formula  symmetry  method  remark  result
K3AgZn2Se4  Cm, no. 8  LDA  -  unit cell volume 508.1 Å³; number of atoms in the cell 20; volume per atom 25.40 Å³
Fe5O2F8  P21, no. 4  PBE+U  -  unit cell volume 366.0 Å³; number of atoms in the cell 30
Ta2MoS4Se2  P3m1, no. 156  BEEF-vdW  -  unit cell volume (Z = 1) 197.1 Å³
Sr3Fe2O4Cl2  I4/mmm, no. 139  r2SCAN  -  unit cell volume (Z = 2) 354.0 Å³
Eu2Sn  P63/mmc  r2SCAN+rVV10  -  unit cell volume 188.5 Å³; number of formula units Z 2
1T-tantalum carbosulfide  P-3m1, no. 164  r2SCAN  -  unit cell volume 83.10 Å³; number of atoms in the cell 5
Hf2PtSi2  Immm, no. 71  PBEsol  -  unit cell volume 162.3 Å³; number of atoms in the cell 10
ordered Mg0.5Cd0.5Cl  C2/m, no. 12  r2SCAN  doubtful: it relaxed to a cell whose proportions differ from the given one's by over 8%  unit cell volume 217.5 Å³; number of atoms in the cell 8